DFT results

According to HSE, the V-W compound VW in #221 has a unit cell volume (Z = 1) of 28.54 Å³. At the r²SCAN level, Sc3B5Sb in #164 shows a volume of the unit cell of 230.0 Å³, a number of formula units Z of 2 and a volume per atom of 12.78 Å³. At the DFT-LDA level, the Zr-Ru-Mn-Al compound ZrRuMnAl in #216 shows a unit cell volume of 228.9 Å³ and a number of formula units Z of 4. According to GGA-PBEsol, AuSnSb in R3 has a cell volume (hexagonal axes) of 669.3 Å³, a number of formula units Z of 9 and a volume per atom of 24.79 Å³. At the MS0 level, the lanthanum yttrium scandium sulfide La3YSc4S12 in #6 shows a unit cell volume of 454.8 Å³ and a number of formula units Z of 1. At the r²SCAN+rVV10 level, double perovskite LiBa2ReO6 shows a conventional cell volume (40 atoms) of 527.6 Å³ and a volume per atom of 13.19 Å³. At the r²SCAN level, the titanium niobium carbide TiNbC2 in #123 shows a unit cell volume (4 atoms) of 42.98 Å³. According to r²SCAN, Li2ZnB2O5 in #20 has a conventional cell volume (40 atoms) of 320.4 Å³. At the r²SCAN level, MgSiF6 in #148 shows a unit-cell volume (hexagonal axes, 24 atoms) of 267.4 Å³. According to revPBE+D3, the thallium niobium sulfide Tl4Nb2S11 in #2 (remark: D3 may have made this false; it relaxed far from the starting structure) has a cell volume V of 945.5 Å³ and a number of formula units Z of 2. At the r²SCAN level, CuNiAsS2 in #36 shows a volume of the unit cell (20 atoms) of 319.8 Å³. According to DFT-LDA, the calcium beryllium nitride CaBe2N2 in #140 has a unit cell volume of 200.5 Å³, a number of formula units Z of 4 and a volume per atom of 10.02 Å³. At the GGA-PBEsol level, SiSn in P63mc shows a volume of the unit cell of 322.2 Å³ and a number of formula units Z of 6. According to PET-OMat-S (machine-learned potential), half-Heusler CePdBi has a volume of the unit cell of 323.3 Å³ and a number of formula units Z of 4. At the GGA-PBEsol level, Mg4AgAu5InHg in P2/m shows a cell volume V of 214.9 Å³ and a number of formula units Z of 1. According to r²SCAN, TlAuS in Cmcm has a cell volume (12 atoms) of 328.9 Å³.